Calculated properties

FeLaO6SrTi (110) (#216) by r²SCAN+U+rVV10 (remark: a learned potential puts a cut that couldn't be used 0.19 J/m² lower; the crystal distorts in a learned potential) -> surface semilocal electron affinity 3.89 eV, surface semilocal ionisation energy 6.37 eV